Crystal & Space group & System & Functional & Result \\
\hline
InAtBr$_{2}$ & C2/m & - & r2SCAN + spin-orbit coupling & hole-band spin splitting 0.00 meV; valence-band spin-splitting coefficient α 0.00 eV Å; conduction band spin-splitting energy 0.00 meV; spin-splitting parameter α of the conduction band 0.00 eV Å \\
In$_{3}$YS$_{6}$ & P2$_{1}$/m & nitrogen replacing sulfur, 2e Wyckoff site, (x, y, z) = (0.96, 0.25, 0.1) & r2SCAN with HSE06 band edges & (+2/+3) defect level above the top of the valence band 0.15 eV; (+2/+3) defect level below the bottom of the conduction band 1.83 eV; (+1/+2) defect level above the top of the valence band 0.60 eV; (+1/+2) defect level below the bottom of the conduction band 1.37 eV; (-1/+1) defect level above the top of the valence band 1.01 eV; (-1/+1) defect level below the bottom of the conduction band 0.97 eV \\
PdCuTl$_{2}$Cl$_{6}$ & I4/mmm & - & r2SCAN & formation energy per atom -0.9 eV atom⁻¹ \\
AlGaN$_{2}$(110) [Pmc2$_{1}$] [wurtzite (10-10)] covered by NbAs$_{2}$(001) [C2/m], fit 3 & - & - & r2SCAN+rVV10 & shortest interatomic distance across the interface 2.10 Å; dipole-induced potential shift at the interface -0.140 eV \\
Mn2Pd9Au & P4/mmm & - & r2SCAN & total magnetic moment per atom 0.0 μB per atom \\
Fe$_{6}$Mn$_{6}$Sc & Immm & - & r2SCAN & mean Bader charge on scandium atoms 1.58 e; mean Bader charge on manganese atoms 0.16 e; mean Bader charge on iron atoms -0.42 e \\
CuMgSe$_{2}$O$_{8}$ & P2$_{1}$/c & - & r2SCAN and HSE06 & centre of the most intense infrared absorption band 761 1/cm; intensity of the strongest infrared line 1136 km/mol; total integrated IR intensity 5964 km/mol; highest polar LO phonon frequency 983 1/cm \\
Ba3Zr2PbO9 & P-3m1 & -2.25% biaxial strain in the (0001) plane, other dimensions held & r2SCAN & minimum optical phonon frequency ω$_{min}$ at the Γ point (imaginary modes negative) 66.96 1/cm; direction-averaged optical dielectric constant 4.578; direction-averaged n(0) 2.140; birefringence Δn (n$_{e}$ − n$_{o}$) 0.013 \\